First-principles data

When a fluorine-on-oxygen substitution in titanium(IV) oxide-II (Pbcn, No. 60) is calculated with DD-RSH-CAM (remark: further charges may be stable), the transition level above valence band (+1/0) is 3.84 eV and the transition level below conduction band (+1/0) is 1.04 eV.

We ran r2SCAN+rVV10 on La$_{5}$SbSe$_{4}$ (I4/mmm, No. 139) and found that its interband ε2 (0.5 eV) is 20, its interband ε2 (0.75 eV) is 5.3, its interband ε2 (1 eV) is 3.0, its interband ε2 (1.25 eV) is 2.3, its interband ε2 (1.5 eV) is 2.6 and its interband ε2 (2 eV) is 3.6.

When Fe$_{5}$Ga (Cmmm, No. 65) is calculated with r2SCAN, the net moment is 2.19 μB/atom.

When P$\bar{3}$m1 SnSe$_{2}$ (0001) with an I4$_{1}$/amd TiO$_{2}$ (101) overlayer is calculated with r2SCAN+rVV10, the work of separation is 0.274 J/m², the shortest distance across is 2.92 Å and the interface dipole is 0.138 eV.